Calculated properties

| formula | symmetry | system | theory | remark | result |
|---|---|---|---|---|---|
| platinum tin oxide PtSnO4 | No. 109 | n-type conduction | HSE06 + spin-orbit coupling | - | maximum PF/τ at 300 K 9.7 ×10¹⁰ W/(m K² s); maximum PF/τ at 600 K 27 ×10¹⁰ W/(m K² s); maximum PF/τ at 900 K 41 ×10¹⁰ W/(m K² s) |
| KAsO2 | Pbcm | electrons | HSE06 + spin-orbit coupling | - | maximum PF/τ at 300 K 22 ×10¹⁰ W/(m K² s); maximum PF/τ at 600 K 40 ×10¹⁰ W/(m K² s); maximum PF/τ at 900 K 48 ×10¹⁰ W/(m K² s) |
| Sb2OSeS | No. 12 | free holes | r²SCAN + spin-orbit coupling | The undoped crystal's own electrons and holes change the coefficient by 10 μV/K or more up to 10¹⁸ per cm³ at 900 K, and the second set's often at heavier doping and lower temperature too. Those values hang on the gap, and on giving electrons and holes the same relaxation time. r2SCAN usually makes a gap too narrow. HSE06 gives these bands a gap of 1.57 eV | maximum PF/τ at 300 K 12 ×10¹⁰ W/(m K² s); maximum PF/τ at 600 K 24 ×10¹⁰ W/(m K² s); maximum PF/τ at 900 K 32 ×10¹⁰ W/(m K² s) |
| barium vanadium oxide Ba2V2O7 | No. 12 | n-type conduction | r²SCAN + spin-orbit coupling | - | maximum PF/τ at 300 K 14 ×10¹⁰ W/(m K² s); maximum PF/τ at 600 K 17 ×10¹⁰ W/(m K² s); maximum PF/τ at 900 K 15 ×10¹⁰ W/(m K² s) |
| bismuth indium selenide Bi3InSe6 | No. 160 | n-type conduction | r²SCAN + spin-orbit coupling | The undoped crystal's own electrons and holes change the coefficient by 10 μV/K or more up to 10¹⁹ per cm³ at 600 K and up to 10¹⁹ at 900 K, and the second set's often at heavier doping and lower temperature too. Those values hang on the gap, and on giving electrons and holes the same relaxation time. r2SCAN usually makes a gap too narrow. HSE06 gives these bands a gap of 0.29 eV | maximum PF/τ at 300 K 2.0 ×10¹⁰ W/(m K² s); maximum PF/τ at 600 K 7.6 ×10¹⁰ W/(m K² s); maximum PF/τ at 900 K 17 ×10¹⁰ W/(m K² s) |
| cubic AlSb | - | free holes | HSE06 + spin-orbit coupling | - | (S²σ/τ)_max at T = 600 K subject to abs(S) ≥ 100 μV/K 17 ×10¹⁰ W/(m K² s); (S²σ/τ)_max at T = 900 K subject to abs(S) ≥ 100 μV/K 37 ×10¹⁰ W/(m K² s) |
| NaHgPO4 | No. 63 | n-type conduction | r²SCAN + spin-orbit coupling | - | maximum PF/τ at 300 K 3.3 ×10¹⁰ W/(m K² s); maximum PF/τ at 600 K 9.0 ×10¹⁰ W/(m K² s); maximum PF/τ at 900 K 16 ×10¹⁰ W/(m K² s) |
| Al2GeO4 | No. 40 | n-type conduction | HSE06 + spin-orbit coupling | - | maximum PF/τ at 300 K 12 ×10¹⁰ W/(m K² s); maximum PF/τ at 600 K 29 ×10¹⁰ W/(m K² s); maximum PF/τ at 900 K 40 ×10¹⁰ W/(m K² s) |
| SrGeO3 | No. 2 | free holes | HSE06 hybrid DFT | The holes are so heavy that they may hop rather than move in bands, which the calculation assumes | maximum PF/τ at 300 K 6.9 ×10¹⁰ W/(m K² s); maximum PF/τ at 600 K 5.8 ×10¹⁰ W/(m K² s); maximum PF/τ at 900 K 5.4 ×10¹⁰ W/(m K² s) |
| CsNa2Be6(BO3)5 | C2 | electrons | HSE06 + spin-orbit coupling | - | maximum PF/τ at 300 K 3.2 ×10¹⁰ W/(m K² s); maximum PF/τ at 600 K 8.5 ×10¹⁰ W/(m K² s); maximum PF/τ at 900 K 14 ×10¹⁰ W/(m K² s) |
| BiSeI | No. 62 | free holes | HSE06 + spin-orbit coupling | - | maximum PF/τ at 300 K 12 ×10¹⁰ W/(m K² s); maximum PF/τ at 600 K 24 ×10¹⁰ W/(m K² s); maximum PF/τ at 900 K 35 ×10¹⁰ W/(m K² s) |
| Nb9O21(PO4) | I-4 | holes | r²SCAN + spin-orbit coupling | - | maximum PF/τ at 300 K 5.9 ×10¹⁰ W/(m K² s); maximum PF/τ at 600 K 8.7 ×10¹⁰ W/(m K² s); maximum PF/τ at 900 K 11 ×10¹⁰ W/(m K² s) |